Calculated properties

Q: What does DFT-r2SCAN give for calcium silicon nitride (Cc, no. 9)?
A: The density is 3.28 g/cm³ and the cohesive energy is 5.51 eV/atom.

Q: What does DFT-r2SCAN give for CuBaSi (P2_13, no. 198)?
A: The density is 5.25 g/cm³, the energy above competing phases is 21 meV/atom, the cohesive energy is 3.89 eV/atom and the states at Fermi level is 0.45 per eV per atom.

Task: estimate the DFT-r2SCAN result for Os4V3Li (Im-3m, no. 229).
Answer: density 14.52 g/cm³, cohesive energy 6.24 eV/atom and states at Fermi level 0.415 per eV per atom

Task: estimate the DFT-r2SCAN result for CrKAs (P4/nmm, no. 129).
Answer: density 3.68 g/cm³, cohesive energy 2.83 eV/atom and states at Fermi level 0.39 per eV per atom

Q: What does DFT-r2SCAN give for VZrAs (I4/mmm, no. 139)?
A: The density is 7.14 g/cm³, the energy above competing phases is -78 meV/atom, the cohesive energy is 5.39 eV/atom and the states at Fermi level is 0.52 per eV per atom.

Q: What does r²SCAN+rVV10 give for In3YTe4 (Pm-3m, no. 221)?
A: The density is 6.38 g/cm³, the energy above competing phases is 91 meV/atom, the cohesive energy is 3.50 eV/atom and the states at Fermi level is 0.42 per eV per atom.

Task: estimate the DFT-r2SCAN result for InYBa2O5 (Ima2, no. 46).
Answer: density 5.74 g/cm³, energy above competing phases 9 meV/atom and cohesive energy 5.62 eV/atom

Q: What does r²SCAN+D4 give for Si2NH7 (P2_1, no. 4)?
A: The density is 1.15 g/cm³ and the energy above competing phases is 67 meV/atom.

Q: What does DFT-PBE give for LiNa5As2 (P-6m2, no. 187)?
A: The density is 2.37 g/cm³, the energy above competing phases is 18 meV/atom and the cohesive energy is 2.08 eV/atom.

Q: What does r²SCAN+rVV10 give for Ga2LiBrCl6 (Cc, no. 9)?
A: The density is 2.55 g/cm³ and the cohesive energy is 3.17 eV/atom.

Q: What does DFT-r2SCAN give for BeMo3TiB (Aem2, no. 39)?
A: The density is 7.83 g/cm³, the energy above competing phases is 121 meV/atom, the cohesive energy is 5.57 eV/atom and the states at Fermi level is 0.61 per eV per atom.

Experimentally, Ge2Sb2Te5 (P-3m1) has a density of 6.441 g/cm³ (trigonal, X-ray density).
Q: What does r²SCAN+rVV10 give for hexagonal Ge2Sb2Te5 (P-3m1)?
A: The density is 6.32 g/cm³ and the cohesive energy is 3.00 eV/atom.

Task: estimate the DFT-r2SCAN result for RhPb6 (P4/mmm).
Answer: density 11.38 g/cm³, energy above competing phases 85 meV/atom, cohesive energy 3.18 eV/atom and states at Fermi level 0.65 per eV per atom

Measurements on unstrained LaP (cubic, Fm-3m) find a density of 5.18 g/cm³ (theoretical density).
Q: What does DFT-r2SCAN give for rock-salt LaP (Fm-3m) (+1.5% uniaxial strain along [001])?
A: The density is 4.989 g/cm³, the mean distance to the nearest neighbour is 3.029 Å, the shortest distance from P to its first shell of neighbours is 3.029 Å, the longest distance from P to its first shell of neighbours is 3.081 Å and the mean transverse strain is -0.222 %.

Q: What does DFT (LDA) give for MgBa2Li3 (P6_3/mmc, no. 194)?
A: The density is 2.89 g/cm³ and the states at Fermi level is 1.03 per eV per atom.

Q: What does DFT-r2SCAN give for NiMnSb2 (P-3m1, no. 164)?
A: The density is 7.68 g/cm³, the energy above competing phases is 73 meV/atom, the cohesive energy is 3.46 eV/atom and the states at Fermi level is 0.57 per eV per atom.

Task: estimate the r²SCAN+U result for potassium ferrate(V) (Pnma, no. 62).
Answer: density 2.93 g/cm³ and energy above competing phases 3 meV/atom

Q: What does DFT-PBE give for Si15H4 (F-43m)?
A: The density is 2.07 g/cm³, the energy above competing phases is 64 meV/atom and the cohesive energy is 4.01 eV/atom.

Q: What does DFT-r2SCAN give for Ca3AsCl3 (I4132)?
A: The density is 2.59 g/cm³, the energy above competing phases is 19 meV/atom and the cohesive energy is 4.16 eV/atom.

Task: estimate the r²SCAN+rVV10 result for HfAgRbTe3 (P2_1/m, no. 11).
Answer: density 6.57 g/cm³ and cohesive energy 3.94 eV/atom

Task: estimate the r²SCAN+rVV10 result for Th2COF2 (P-4m2, no. 115).
Answer: density 9.10 g/cm³, energy above competing phases 8 meV/atom and cohesive energy 7.29 eV/atom

In the lab, SnBr2 (Pnma) shows a density of 4.92 g/cm³.
Q: What does optB86b-vdW give for tin dibromide (Pnma, no. 62)?
A: The density is 5.01 g/cm³ and the energy above competing phases is -277 meV/atom.

Q: What does DFT-r2SCAN give for Fe2Mn7Sb8 (Cm, no. 8)?
A: The density is 7.02 g/cm³, the energy above competing phases is 69 meV/atom, the cohesive energy is 3.20 eV/atom and the states at Fermi level is 0.49 per eV per atom.

In the lab, NbP (tetragonal, I41md) shows a density of 6.5 g/cm³ (298 K).
Task: estimate the DFT-PBEsol result for niobium monophosphide (P-6m2, no. 187).
Answer: density 6.609 g/cm³, mean distance to the nearest neighbour 2.523 Å, lattice constant a 3.290 Å, lattice constant c 3.320 Å and mean distance from the Nb site to its 6 nearest neighbours 2.523 Å